DFT results

[r²SCAN+rVV10] Mn3Co4Si (I4/mmm): net moment per formula unit = 13.00 μB
[DFT (PBE)] NiCu (Pm-3m, no. 221): net moment per formula unit = 0.11 μB
[DFT (r2SCAN)] Cu4NiS4 (I4/m, no. 87): net moment per formula unit = 0.00 μB
[r²SCAN0] Sr16Hf15TeO48 (P1): net moment per formula unit = 0.00 μB
[r²SCAN+U] YbU(PO4)2 (C2, no. 5): net moment per formula unit = 0.00 μB
[hybrid DFT (HSE06)] HfNbVN3 (P312, no. 149) (remark: another spin order may be lower): net moment per formula unit = 1.00 μB
[DFT (r2SCAN)] LaRh6Si4 (P-6m2, no. 187): net moment per formula unit = 0.00 μB
[r²SCAN+U] PdTi16V7O40 (P-1, no. 2) (remark: the magnetic order is undecided): net moment per formula unit = 0.00 μB
[optB86b-vdW] Mg5TiSn2 (C222, no. 21) (remark: another spin order may be lower): net moment per formula unit = 0.81 μB
[r²SCAN+rVV10] YBi2Te4 (R-3m, no. 166): net moment per formula unit = 0.00 μB
[hybrid DFT (HSE06)] MnIrNiAl (Pmmm, no. 47) (remark: doubtful: it relaxed to a cell whose proportions differ from the given one's by over 8%; another spin order may be lower): net moment per formula unit = 5.01 μB
[r²SCAN+rVV10] Rh2NbGa (I4/mmm): net moment per formula unit = 0.00 μB
[DFT (r2SCAN)] LiTaS2 (P21/m, no. 11): net moment per formula unit = 0.00 μB
[DFT (r2SCAN)] TiPtCu2 (P21/m, no. 11): net moment per formula unit = 0.00 μB
[r²SCAN+rVV10] KIn2Bi2 (P-6m2): net moment per formula unit = 0.00 μB
[r²SCAN+rVV10] DyInI3Br (P-1, no. 2) (remark: 4f moments left out): net moment per formula unit = 0.00 μB